First-principles data

compound; symmetry; theory; result
WOCl2 (tungsten oxydichloride); C2/c, no. 15; r2SCAN+U; unit cell volume (Z = 8) 779.5 Å³
IrNi; Pmmn; DFT-PBEsol; unit cell volume (Z = 2) 49.67 Å³
AuCu2Sn4; C2/m; HISS; "unit-cell volume 292.5 Å³; number of formula units Z 2"
γ-lithium arsenate; -; MACE-MPA-0+D3(BJ) (machine-learned potential); unit cell volume (32 atoms) 348.0 Å³
LaRuGe2; P21/m; DFT-PBEsol; "unit cell volume (Z = 2) 161.4 Å³; volume per atom 20.18 Å³"
Na2HOBr; P21/m, no. 11; DFT (r2SCAN); unit cell volume (10 atoms) 165.9 Å³
TlIr2Si2; P-3m1, no. 164; PET-OMat-S (machine-learned potential); unit cell volume (Z = 1) 87.13 Å³
SnTlCsCl6; F-43m, no. 216; PET-OMAD-S (machine-learned potential); "unit-cell volume (36 atoms) 1034 Å³; volume per atom 28.71 Å³"
Cs16Ag8Bi7IrBr48; I4/m; HSEsol; "unit cell volume 5501 Å³; number of formula units Z 2"
SiHfCN; P4/mmm; MACE-MPA-0 (machine-learned potential); "unit cell volume 43.58 Å³; number of formula units Z 1"
RuCoSi4; Pmmn, no. 59; MACE-MPA-0 (machine-learned potential); "unit cell volume 167.8 Å³; number of atoms in the cell 12"
Ta2LiKO6; R3, no. 146; DFT-PBEsol; "conventional cell volume (hexagonal axes) 368.8 Å³; number of formula units Z 3; volume per atom 12.29 Å³"
CsMnBr3 (cesium manganese bromide); P63/mmc, no. 194; PBE+U; "cell volume 355.9 Å³; number of formula units Z 2"
Pb2SSe; C2/m, no. 12; revPBE; "unit cell volume 473.3 Å³; number of formula units Z 4"
HgPb2O2Cl2; C2/m, no. 12; DFT (r2SCAN); "unit-cell volume 311.6 Å³; number of atoms in the cell 14; volume per atom 22.26 Å³"
tau-manganese aluminum; P4/mmm, no. 123; SevenNet-l3i5 (machine-learned potential); volume of the unit cell (2 atoms) 26.47 Å³
NiSi2; Fm-3m; DFT-PBE; cell volume (12 atoms) 162.7 Å³
SnHfS4; P-3m1, no. 164; PET-OMat-S+D3(BJ) (machine-learned potential); "cell volume 132.4 Å³; number of formula units Z 1"
HfTi3Si4; Pm; DFT-PBEsol; "volume of the unit cell 120.8 Å³; number of formula units Z 1"
GeSi2O6; C2, no. 5; PET-OMAD-S (machine-learned potential); volume of the unit cell (18 atoms) 235.6 Å³
α-beryllium chloride; Ibam, no. 72; DFT (r2SCAN); "unit-cell volume (12 atoms) 284.5 Å³; volume per atom 23.71 Å³"
KFr2SbH2F4; I4/mmm, no. 139; DFT (r2SCAN); "unit cell volume 436.2 Å³; number of formula units Z 2"
BiSrRaAsO6; R3, no. 146; hybrid DFT (HSE06); "cell volume V (hexagonal axes) 428.1 Å³; number of formula units Z 3"
phosphammite (N2H9PO4); -; r2SCAN+rVV10; volume of the unit cell (Z = 4) 516.5 Å³
W7N; I4/mmm, no. 139; DFT (r2SCAN); "unit cell volume 233.8 Å³; number of atoms in the cell 16"
InGaN2; P3m1, no. 156; optB88-vdW; "volume of the unit cell 56.27 Å³; number of atoms in the cell 4"
NiBe4O5; Pmn21, no. 31; DFT (r2SCAN); "conventional cell volume (Z = 2) 148.6 Å³; volume per atom 7.430 Å³"
VMoB2; Pmc21; SCAN+rVV10; "conventional cell volume 76.92 Å³; number of formula units Z 2"
CrInSrF6; P-31c, no. 163; PBE+U; unit cell volume (Z = 2) 310.5 Å³
1:2 ordered perovskite barium magnesium niobate; -; DFT-PBE; "unit cell volume 209.9 Å³; number of atoms in the cell 15"
Li2GeS3 (lithium metathiogermanate); Cmc21, no. 36; DFT (r2SCAN); unit cell volume (Z = 4) 490.3 Å³
TiZrBa2O6; P4/mmm, no. 123; MACE-MPA-0 (machine-learned potential); conventional cell volume (10 atoms) 142.4 Å³